Computed values

Task: estimate the PET-OMat-S (machine-learned potential) result for Y2In3Ga3N8 (P3m1, no. 156).
Answer: volume of the unit cell (16 atoms) 240.6 Å³ and volume per atom 15.04 Å³

Q: What does PBE+D3(BJ) give for LiVNI (P-6m2) (remark: doubtful)?
A: The volume of the unit cell (8 atoms) is 110.3 Å³ and the volume per atom is 13.79 Å³.

Q: What does DFT-r2SCAN give for LaCr7O12 (Im-3, no. 204)?
A: The volume of the unit cell is 404.0 Å³ and the number of atoms in the cell is 40.

Task: estimate the CHGNet 0.3.0 (machine-learned potential) result for Pb2BiNbO6 (Amm2, no. 38).
Answer: volume of the unit cell (Z = 2) 369.8 Å³ and volume per atom 18.49 Å³

Task: estimate the DFT-PBEsol result for MgIn2SiTeSe3 (Cm, no. 8).
Answer: volume of the unit cell 418.3 Å³, number of formula units Z 2 and volume per atom 26.14 Å³

Q: What does optB88-vdW give for Mg3Sc3Au2 (P-62m, no. 189)?
A: The volume of the unit cell (Z = 1) is 171.5 Å³.

Q: What does DFT-PBEsol give for ScPtCuZn (F-43m, no. 216)?
A: The volume of the unit cell (16 atoms) is 239.8 Å³ and the volume per atom is 14.99 Å³.

Task: estimate the DFT-r2SCAN result for Mn4Fe2Ga3 (P-3m1, no. 164).
Answer: volume of the unit cell (9 atoms) 122.3 Å³